Calculated properties

Sr2ZnGe2OS6 (P-421m, No. 113) by r2SCAN → highest longitudinal-optic (LO) polar mode frequency 703 1/cm
CaTaRh2 (P4/mmm) by r2SCAN → real part of the dielectric function at 633 nm 6.2, imaginary dielectric function ε2(633 nm) 13
ZrCo2Si2 (I4/mmm, No. 139) by r2SCAN → rms thermal displacement of Zr atoms parallel to c at 298 K 0.068 Å, root mean square atomic displacement (Zr, ⊥ c, 298 K) 0.062 Å, rms thermal displacement of Co atoms parallel to c at 298 K 0.063 Å, root mean square atomic displacement (Co, ⊥ c, 298 K) 0.054 Å, rms thermal displacement of Si atoms parallel to c at 298 K 0.059 Å, root mean square atomic displacement (Si, ⊥ c, 298 K) 0.061 Å
MnGaAl2 (I4/mmm, No. 139) by r2SCAN → lowest zone-center optical phonon frequency (negative if imaginary) 171.5 1/cm
RbPrHP3O10 (P-1, No. 2) by r2SCAN → electron effective mass at 7° from c* 0.53 m_0, conduction-band effective mass at 7° to the b direction 0.54 m_0, electron mass 6° off the a-axis 0.62 m_0
InAl2N3 (Cmc21, No. 36), neutral indium-site vacancy, In-rich by r2SCAN → unrelaxed formation energy E_f 6.69 eV, change in total magnetic moment 3 μB
YSnF7 (P21, No. 4) by r²SCAN+rVV10 → theoretical band gap 6.00 eV
1L molybdenum disulfide contacted by platinum(100) by r²SCAN+rVV10 with HSE06 band edges (remark: this method failed a lab check: a barrier's change between two contacts, against spectra) → φBn 0.924 eV, φBp 1.15 eV
LaO(O2) (Cmcm, No. 63) by GW (G₀W₀@r²SCAN) → theoretical lowest direct bandgap 1.69 eV, renormalisation factor Z at the valence-band maximum 0.64, quasiparticle weight at the conduction band minimum 0.64
C2/c Bi2Ti4O11(100) on Fd-3m MgIn2S4(100) by r²SCAN+rVV10 → interfacial work of separation 0.27 J/m2, closest atomic contact across the interface 2.17 Å, dipole-induced potential shift at the interface -1.21 eV
CsKCd2F6 (P4/mmm, No. 123) by r2SCAN → convex hull distance ΔE_hull 12 meV/atom, cohesion energy 3.60 eV/atom, theoretical density 4.89 g/cm³
MoPd4Au (Pmmm) by r2SCAN → average Bader volume of Mo 13.6 Å^3, average Bader volume of Pd 15.2 Å^3, average Bader volume of Au 17.4 Å^3
Ti4O3N (Pm-3m) by r2SCAN → theoretical density 5.44 g/cm³, cohesion energy 6.39 eV/atom, Fermi-level density of states 0.575 per eV per atom
Mn2PdO6 (C2/m, No. 12) by r²SCAN+U+rVV10 → O a-axis RMS displacement at 298 K 0.081 Å, rms displacement of O along the b axis at 298 K 0.069 Å, rms thermal displacement of O atoms parallel to c at 298 K 0.084 Å
4H-SiC (P63mc), As on Si's site next to Cl on C's site by r2SCAN (remark: As_Si–Cl_C(+4) may not be converged) → E_bind for As_Si^{+} + Cl_C^{3+} → (As_Si–Cl_C)^{4+} (positive = bound) -1.99 eV
Y2RhAu (Amm2, No. 38) by r2SCAN → second-order elastic constant C44 26.6 GPa, second-order elastic constant C55 42.5 GPa, second-order elastic constant C66 41.7 GPa